Calculated properties

- ZnHfN2 (I41/amd): r2SCAN electrons per atom (filled shells, Zn 3d) 10, band centre from the valence band top (filled shells, Zn 3d) -6.82 eV, electrons per atom (filled shells, Hf 5d) 2.0, band centre from the valence band top (filled shells, Hf 5d) -4.27 eV, electrons per atom (filled shells, N 2p) 4.4, band centre from the valence band top (filled shells, N 2p) -3.30 eV
- C₂₄H₁₂I₄N₂ (P1̄): r²SCAN+rVV10 electrons per atom (filled shells, I 5p) 4.8, band centre from the valence band top (filled shells, I 5p) -1.84 eV
- ZrV₂Pd₉ (R3̄m): r2SCAN electrons per atom (filled shells, Zr 4d) 2.8, band centre from the Fermi level (filled shells, Zr 4d) -3.37 eV, electrons per atom (filled shells, V 3d) 3.7, band centre from the Fermi level (filled shells, V 3d) -1.80 eV, electrons per atom (filled shells, Pd 4d) 9.3, band centre from the Fermi level (filled shells, Pd 4d) -3.21 eV
- Hf4MnIn (C2/c): r2SCAN electrons per atom (filled shells, In 5p) 2.6, band centre from the Fermi level (filled shells, In 5p) -2.37 eV
- ordered Hf₀.₅Zr₀.₅AsS (Imm2): r2SCAN electrons per atom (filled shells, S 3p) 4.6, band centre from the Fermi level (filled shells, S 3p) -3.59 eV
- C₁₂H₁₂Cl₆Cu₂Zr (P2₁/m): r²SCAN+rVV10 electrons per atom (filled shells, Cl 3p) 5.5, band centre from the valence band top (filled shells, Cl 3p) -3.47 eV
- TiNbCP (P3̄m1): r2SCAN electrons per atom (filled shells, Ti 3d) 2.8, band centre from the Fermi level (filled shells, Ti 3d) -2.81 eV, electrons per atom (filled shells, Nb 4d) 4.1, electrons per atom (filled shells, C 2p) 3.3, band centre from the Fermi level (filled shells, C 2p) -4.00 eV, electrons per atom (filled shells, P 3p) 3.7
- In₂As (P3̄m1): r²SCAN+rVV10 electrons per atom (filled shells, In 5s) 1.2, band centre from the Fermi level (filled shells, In 5s) -4.86 eV, electrons per atom (filled shells, In 5p) 1.6, electrons per atom (filled shells, As 4s) 1.6, band centre from the Fermi level (filled shells, As 4s) -10.64 eV, electrons per atom (filled shells, As 4p) 3.7
- LuCo₃B₂ (P6/mmm): r2SCAN electrons per atom (filled shells, B 2p) 2.6, band centre from the Fermi level (filled shells, B 2p) -4.06 eV
- Y₂IrPd (P4/mmm): r2SCAN electrons per atom (filled shells, Y 4d) 2.0, band centre from the Fermi level (filled shells, Y 4d) -2.81 eV, electrons per atom (filled shells, Ir 5d) 8.0, band centre from the Fermi level (filled shells, Ir 5d) -2.67 eV, electrons per atom (filled shells, Pd 4d) 9.3, band centre from the Fermi level (filled shells, Pd 4d) -3.46 eV
- ScMg₂Ru (Immm): r2SCAN electrons per atom (filled shells, Sc 3d) 1.9, band centre from the Fermi level (filled shells, Sc 3d) -1.92 eV, electrons per atom (filled shells, Ru 4d) 7.9, band centre from the Fermi level (filled shells, Ru 4d) -1.85 eV
- α-Li₅GaO₄: r2SCAN electrons per atom (filled shells, Ga 4s) 0.5, band centre from the valence band top (filled shells, Ga 4s) -4.58 eV, electrons per atom (filled shells, Ga 4p) 0.9, band centre from the valence band top (filled shells, Ga 4p) -2.56 eV, electrons per atom (filled shells, O 2p) 5.3, band centre from the valence band top (filled shells, O 2p) -1.26 eV
- Ca2Sb2O7 (Imma): r2SCAN electrons per atom (filled shells, Sb 5s) 0.7, band centre from the valence band top (filled shells, Sb 5s) -8.06 eV, electrons per atom (filled shells, Sb 5p) 1.1, band centre from the valence band top (filled shells, Sb 5p) -4.66 eV, electrons per atom (filled shells, O 2p) 5.2, band centre from the valence band top (filled shells, O 2p) -2.19 eV
- La₂Mn₂Si₂N (C2/m): r2SCAN electrons per atom (filled shells, Si 3p) 3.1, band centre from the Fermi level (filled shells, Si 3p) -2.57 eV, electrons per atom (filled shells, N 2p) 4.1, band centre from the Fermi level (filled shells, N 2p) -3.92 eV
- HgZr₂Br₄ (C2/m): r²SCAN+rVV10 electrons per atom (filled shells, Hg 5d) 10, band centre from the valence band top (filled shells, Hg 5d) -5.81 eV, electrons per atom (filled shells, Zr 4d) 3.0, band centre from the valence band top (filled shells, Zr 4d) -2.44 eV, electrons per atom (filled shells, Br 4p) 5.3, band centre from the valence band top (filled shells, Br 4p) -4.78 eV
- Ba6Sc2Al4O15 (P2/c): r2SCAN electrons per atom (filled shells, O 2p) 5.3, band centre from the valence band top (filled shells, O 2p) -1.61 eV
- Ti2TaPb (P4/mmm): r2SCAN electrons per atom (filled shells, Pb 6p) 3.0, band centre from the Fermi level (filled shells, Pb 6p) -3.06 eV
- Sr4Fe3MoO12 (P4/mmm): r²SCAN+U electrons per atom (filled shells, Fe 3d) 5.6, band centre from the valence band top (filled shells, Fe 3d) -6.03 eV, electrons per atom (filled shells, Mo 4d) 3.3, band centre from the valence band top (filled shells, Mo 4d) -5.46 eV, electrons per atom (filled shells, O 2p) 5.1, band centre from the valence band top (filled shells, O 2p) -2.94 eV
- MgPdTe (C2): r2SCAN electrons per atom (filled shells, Pd 4d) 9.5, band centre from the valence band top (filled shells, Pd 4d) -3.09 eV, electrons per atom (filled shells, Te 5s) 1.8, band centre from the valence band top (filled shells, Te 5s) -12.15 eV, electrons per atom (filled shells, Te 5p) 4.8, band centre from the valence band top (filled shells, Te 5p) -3.73 eV
- Au₄InSnBi₂ (Imma): r2SCAN electrons per atom (filled shells, Sn 5s) 1.7, band centre from the Fermi level (filled shells, Sn 5s) -7.12 eV, electrons per atom (filled shells, Sn 5p) 2.6, band centre from the Fermi level (filled shells, Sn 5p) -3.43 eV, electrons per atom (filled shells, Bi 6s) 1.9, band centre from the Fermi level (filled shells, Bi 6s) -10.99 eV
- Sr₂HfS₄ (P2₁/m): r²SCAN+rVV10 electrons per atom (filled shells, Hf 5d) 2.8, electrons per atom (filled shells, S 3p) 5.0, band centre from the valence band top (filled shells, S 3p) -1.67 eV
- Ba₂PdAgSb₂ (P6̄m2): r²SCAN+rVV10 electrons per atom (filled shells, Ba 5p) 6.0, band centre from the Fermi level (filled shells, Ba 5p) -13.33 eV, electrons per atom (filled shells, Pd 4d) 9.5, band centre from the Fermi level (filled shells, Pd 4d) -2.33 eV, electrons per atom (filled shells, Ag 4d) 9.8, band centre from the Fermi level (filled shells, Ag 4d) -4.77 eV
- C₂₂H₃₀CdCl₂N₁₀O₆S₂ (P1̄): r²SCAN+rVV10 electrons per atom (filled shells, Cl 3p) 5.7, band centre from the valence band top (filled shells, Cl 3p) -1.38 eV
- Pb2(CO3)Br2 (P4/mbm): r2SCAN electrons per atom (filled shells, O 2p) 4.7, band centre from the valence band top (filled shells, O 2p) -3.60 eV, electrons per atom (filled shells, Br 4p) 5.4, band centre from the valence band top (filled shells, Br 4p) -1.25 eV
- Rb₂InP (Amm2): r²SCAN+rVV10 electrons per atom (filled shells, Rb 4p) 6.0, band centre from the valence band top (filled shells, Rb 4p) -12.35 eV, electrons per atom (filled shells, In 5s) 1.5, band centre from the valence band top (filled shells, In 5s) -4.62 eV, electrons per atom (filled shells, In 5p) 2.0, electrons per atom (filled shells, P 3p) 4.2
- Mg₃Zr₂In₃ (Pmmm): r2SCAN electrons per atom (filled shells, Zr 4d) 3.5, band centre from the Fermi level (filled shells, Zr 4d) -1.58 eV, electrons per atom (filled shells, In 5s) 1.3, band centre from the Fermi level (filled shells, In 5s) -5.97 eV, electrons per atom (filled shells, In 5p) 2.7, band centre from the Fermi level (filled shells, In 5p) -2.72 eV
- FeCoGaGe (F4̄3m): r2SCAN electrons per atom (filled shells, Ga 4p) 2.3, band centre from the Fermi level (filled shells, Ga 4p) -5.02 eV, electrons per atom (filled shells, Ge 4s) 1.3, band centre from the Fermi level (filled shells, Ge 4s) -10.03 eV, electrons per atom (filled shells, Ge 4p) 2.9, band centre from the Fermi level (filled shells, Ge 4p) -5.06 eV
- Sc₃Pt₂Ga₃ (P6̄2m): r2SCAN electrons per atom (filled shells, Ga 4p) 2.3, band centre from the Fermi level (filled shells, Ga 4p) -2.84 eV
- SrCaAgSi₃ (Fmmm): r2SCAN electrons per atom (filled shells, Ag 4d) 9.8, band centre from the Fermi level (filled shells, Ag 4d) -5.71 eV, electrons per atom (filled shells, Si 3p) 3.5, band centre from the Fermi level (filled shells, Si 3p) -2.96 eV
- RbNa₂GeF₈ (P2/m): r2SCAN electrons per atom (filled shells, Rb 4p) 6.0, band centre from the valence band top (filled shells, Rb 4p) -6.46 eV, electrons per atom (filled shells, Ge 4s) 0.5, band centre from the valence band top (filled shells, Ge 4s) -6.17 eV, electrons per atom (filled shells, Ge 4p) 0.7, band centre from the valence band top (filled shells, Ge 4p) -3.45 eV
- YCuAl3 (Pnma): r2SCAN electrons per atom (filled shells, Y 4d) 2.3, band centre from the Fermi level (filled shells, Y 4d) -2.10 eV, electrons per atom (filled shells, Cu 3d) 9.7, band centre from the Fermi level (filled shells, Cu 3d) -4.34 eV, electrons per atom (filled shells, Al 3p) 2.3, band centre from the Fermi level (filled shells, Al 3p) -3.49 eV
- Li₈Mn₂Pd₂O₁₁ (P1): r²SCAN+U electrons per atom (filled shells, Mn 3d) 4.8, band centre from the valence band top (filled shells, Mn 3d) -4.38 eV, electrons per atom (filled shells, Pd 4d) 8.2, band centre from the valence band top (filled shells, Pd 4d) -3.56 eV, electrons per atom (filled shells, O 2p) 5.1, band centre from the valence band top (filled shells, O 2p) -3.33 eV